DFT results

When Tl2PbMo2O8 (thallium lead molybdenum oxide) (space group #166) is calculated with PBEsol, the enthalpy of formation is -1.7 eV atom⁻¹.
We ran r2SCAN+rVV10 on K2AgCaCl5 (potassium silver calcium chloride) (space group #36) and found that its B/G is 2.55, its compressional wave velocity is 3.65 km s⁻¹, its transverse wave speed cT is 1.85 km s⁻¹, its vm is 2.08 km s⁻¹, its θD is 208 K and its minimum lattice thermal conductivity κ_min is 0.46 W/m-K.
When NaLi2BiBr6 (sodium lithium bismuth bromide) (space group #146) is calculated with r2SCAN shifted to the HSE06 gap + spin-orbit coupling, the static index of refraction (electronic only) is 2.07, the high-frequency dielectric constant is 4.30, the refractive index at a wavelength of 589 nm is 2.21, the long-wavelength birefringence is 0.032, the 589 nm birefringence is 0.043 and the reciprocal dispersive power is 9.0.
When BaZn6Al2 (space group P4/mmm) is calculated with r2SCAN, the wavelength at the reflectance minimum is 580 nm and the reflectivity at the dip is 64 %.